Computed values

When MgSc2CSb (#123) is calculated with DFT (r2SCAN) (remark: metallic, and in good metals electrons carry most of the heat), the electronic thermal conductivity by Wiedemann Franz at 300 K is 20 W/(m K), the bulk over shear modulus is 1.29, the longitudinal sound speed is 6.61 km/s, the transverse sound speed is 4.08 km/s, the mean sound speed is 4.50 km/s, the Debye temperature is 512 K and the minimum lattice thermal conductivity is 1.2 W/(m K).
We ran r2SCAN+rVV10 on a film of cubic ZrN(100) on orthorhombic Ba2ZnSb2(010) (remark: this method failed a lab check: work of separation) and found that its work of separation is 0.81 J/m².
When ReTlLi2Cl8 (#2) is calculated with hybrid DFT (HSE06), the computed least direct gap is 1.39 eV.
We ran r2SCAN+rVV10 on C6H17Cl3GeO2P2 (P-1) and found that its electrons per atom (filled shells, Ge 4s) is 1.8, its band centre from the valence band top (filled shells, Ge 4s) is -5.53 eV, its electrons per atom (filled shells, Ge 4p) is 1.4, its band centre from the valence band top (filled shells, Ge 4p) is -2.76 eV, its electrons per atom (filled shells, H 1s) is 0.6 and its band centre from the valence band top (filled shells, H 1s) is -5.43 eV.
When Au3CuCa (#107) is calculated with DFT (r2SCAN), the unscreened plasma energy of free electrons is 4.84 eV, the least unscreened plasma energy over polarisations is 4.40 eV, the plasmonic quality −ε1/ε2 at 633 nm is 0.52, the sunlight absorbed by an opaque piece is 35 %, the daylight through a 10 nm film is 38 % and the width of hyperbolic range is 0.00 eV.
We ran DFT (r2SCAN) on Nb4CaO11 (#182) (temperature: 300 K) and found that its frequency below which heat is carried in 100 nm grains (50%) is 76 cm-1 and its frequency below which heat is carried in 100 nm grains (90%) is 313 cm-1.
We ran DFT (r2SCAN) on Al3Rh7 (#12) and found that its colour CIELAB (L*) is 84, its colour CIELAB (a*) is 0.00, its colour CIELAB (b*) is 0.00 and its colour CIELAB (C*) is 0.00.
When NdCo12B6 (R-3m) is calculated with DFT (r2SCAN), the plasma frequency is 2.74 eV, the rms Fermi velocity is 2.24 ×10⁵ m/s, the resistivity times mean free path is 17.5 ×10⁻¹⁶ Ω m², the lowest plasma frequency is 2.43 eV, the highest plasma frequency is 2.88 eV and the resistivity times mean free path along best axis is 17.3 ×10⁻¹⁶ Ω m².
We ran DFT (r2SCAN) on migration of the Ni interstitial in corundum Al2O3 (q=0) and found that its migration barrier (in all three dimensions) is 1.48 eV.
We ran r2SCAN+rVV10 on (C10H6)(C8H4N2) (#2) and found that its energy of formation is 0.24 eV/atom.
When Sn2CaSrN4 (#99) is calculated with DFT (PBEsol), the lowest optical phonon at the zone centre (negative if imaginary) is 15.38 cm⁻¹.
We ran r2SCAN+rVV10 on a film of tetragonal YSi2(001) on bct In(101) and found that its work of separation is 1.27 J/m², its shortest distance across is 2.71 Å and its contact potential is 0.56 eV.
We ran DFT (PBEsol) on CdSrBaF6 (#44) and found that its bulk modulus is 77 GPa.
When Ga5Mn2Ti (#139) is calculated with PBEsol+DMFT at 600 K with a fixed double counting, the magnetic ions' share of the states at the poorer edge of the gap by DMFT, taken as 0 if there is no gap or a wide band sets it is 0.00 % and the mean lasting moment of the Mn atoms by DMFT is 2.71 μB.
We ran r2SCAN+rVV10 on ordered ZrI0.5Br2.5 (#38) and found that its energy above hull is 3 meV/atom, its cohesive energy is 4.11 eV/atom, its density is 4.55 g/cm³ and its formation energy with spin-orbit coupling is -1.498 eV/atom.
We ran DFT (LDA) on CaAsO2Cl (#11) and found that its volume is 16.9 Å³/atom.